Computed values

According to r2SCAN+U, ScW₄O₁₂ (C2/m) has a 11 component of the elastic stiffness tensor in Voigt notation of 305 GPa, a 12 component of the elastic stiffness tensor in Voigt notation of 49.6 GPa, a 13 component of the elastic stiffness tensor in Voigt notation of 128 GPa, a 22 component of the elastic stiffness tensor in Voigt notation of 375 GPa, a 23 component of the elastic stiffness tensor in Voigt notation of 32.7 GPa and a 33 component of the elastic stiffness tensor in Voigt notation of 304 GPa. At the DFT-r2SCAN level, NiAs-type TiSb (P63/mmc) shows a 11 component of the elastic stiffness tensor in Voigt notation of 132 GPa, a 12 component of the elastic stiffness tensor in Voigt notation of 65.8 GPa, a 13 component of the elastic stiffness tensor in Voigt notation of 82.1 GPa, a 33 component of the elastic stiffness tensor in Voigt notation of 134 GPa and a 44 component of the elastic stiffness tensor in Voigt notation of 95.2 GPa. According to DFT-r2SCAN, Ag₆Ge₂O₇ (P2₁) has a 44 component of the elastic stiffness tensor in Voigt notation of 30.8 GPa, a 55 component of the elastic stiffness tensor in Voigt notation of 11.9 GPa, a 66 component of the elastic stiffness tensor in Voigt notation of 13.8 GPa, a 15 component of the elastic stiffness tensor in Voigt notation of 5.4 GPa, a 25 component of the elastic stiffness tensor in Voigt notation of 2.0 GPa and a 35 component of the elastic stiffness tensor in Voigt notation of 4.9 GPa. At the DFT-r2SCAN level, BaLa₃In₂ (Pm) shows a 46 component of the elastic stiffness tensor in Voigt notation of 0.3 GPa. At the DFT-r2SCAN level, ZnInGa2 (P21/m) (remark: elastically unstable) shows a 44 component of the elastic stiffness tensor in Voigt notation of 10.1 GPa, a 55 component of the elastic stiffness tensor in Voigt notation of 5.9 GPa, a 66 component of the elastic stiffness tensor in Voigt notation of 7.6 GPa, a 15 component of the elastic stiffness tensor in Voigt notation of 2.0 GPa, a 25 component of the elastic stiffness tensor in Voigt notation of -0.2 GPa and a 35 component of the elastic stiffness tensor in Voigt notation of 1.8 GPa. According to DFT-r2SCAN, Ga₂GeO₄ (Ama2) has a 44 component of the elastic stiffness tensor in Voigt notation of 12.0 GPa, a 55 component of the elastic stiffness tensor in Voigt notation of 45.9 GPa and a 66 component of the elastic stiffness tensor in Voigt notation of 18.5 GPa. At the r2SCAN+U level, NiP₂O₆ (C2/c) shows a 46 component of the elastic stiffness tensor in Voigt notation of -4.9 GPa. According to DFT-r2SCAN, Ho₈Rh₅C₁₂ (C2/m) has a 44 component of the elastic stiffness tensor in Voigt notation of 62.0 GPa, a 55 component of the elastic stiffness tensor in Voigt notation of 79.5 GPa, a 66 component of the elastic stiffness tensor in Voigt notation of 55.5 GPa, a 15 component of the elastic stiffness tensor in Voigt notation of -28.8 GPa, a 25 component of the elastic stiffness tensor in Voigt notation of 7.9 GPa and a 35 component of the elastic stiffness tensor in Voigt notation of -35.2 GPa. At the DFT-r2SCAN level, Yb₂(C₂O₄)(HPO₃)₂·4H₂O (P1̄) shows a 11 component of the elastic stiffness tensor in Voigt notation of 118 GPa, a 12 component of the elastic stiffness tensor in Voigt notation of 30.5 GPa, a 13 component of the elastic stiffness tensor in Voigt notation of 28.9 GPa, a 22 component of the elastic stiffness tensor in Voigt notation of 128 GPa, a 23 component of the elastic stiffness tensor in Voigt notation of 31.5 GPa and a 33 component of the elastic stiffness tensor in Voigt notation of 81.1 GPa. According to DFT-r2SCAN, Mg₆Pd₅In (Immm) has a 11 component of the elastic stiffness tensor in Voigt notation of 155 GPa, a 12 component of the elastic stiffness tensor in Voigt notation of 82.2 GPa, a 13 component of the elastic stiffness tensor in Voigt notation of 41.6 GPa, a 22 component of the elastic stiffness tensor in Voigt notation of 97.7 GPa, a 23 component of the elastic stiffness tensor in Voigt notation of 90.9 GPa and a 33 component of the elastic stiffness tensor in Voigt notation of 147 GPa. At the DFT-r2SCAN level, Eu₂B₅O₉Br (Pnn2) shows a 11 component of the elastic stiffness tensor in Voigt notation of 148 GPa, a 12 component of the elastic stiffness tensor in Voigt notation of 23.3 GPa, a 13 component of the elastic stiffness tensor in Voigt notation of 37.5 GPa, a 22 component of the elastic stiffness tensor in Voigt notation of 133 GPa, a 23 component of the elastic stiffness tensor in Voigt notation of 52.9 GPa and a 33 component of the elastic stiffness tensor in Voigt notation of 207 GPa. At the DFT-r2SCAN level, Zr₂VS₄ (C2/m) shows a 44 component of the elastic stiffness tensor in Voigt notation of 45.9 GPa, a 55 component of the elastic stiffness tensor in Voigt notation of 36.8 GPa, a 66 component of the elastic stiffness tensor in Voigt notation of 76.6 GPa, a 15 component of the elastic stiffness tensor in Voigt notation of -7.6 GPa, a 25 component of the elastic stiffness tensor in Voigt notation of -1.1 GPa and a 35 component of the elastic stiffness tensor in Voigt notation of 4.7 GPa.